[RPBE] KEuGeS4 (P21, monoclinic): net magnetic moment = 6.00 μB per formula unit
[PBE+D3(BJ)] WMo2ReS8 (P3m1, trigonal): net moment = 0.21 μB/formula unit
[DFT-PBE] C14 NbFe2: total magnetic moment per formula unit = 2.21 μB
[DFT-r2SCAN] CrFeGe (I4/mmm, tetragonal): magnetic moment per formula unit = 0.00 μB